Simulation summary

InPt₂PdBa₈ [P2/m] was studied in r²SCAN, where its density of states at the Fermi level equals 0.51 per eV per atom. Within r2SCAN+U, Rb3Ag2PuCl9 [C2/m] is found to have a density of states at the Fermi level of 0.39 per eV per atom. Within r²SCAN, Pt₄Mg₄Y₃ [Immm] is found to have a density of states at the Fermi level of 0.46 per eV per atom. Within r²SCAN, Au₃Rh₂Hf₃ [P6̄2m] is found to have a density of states at the Fermi level of 0.52 per eV per atom.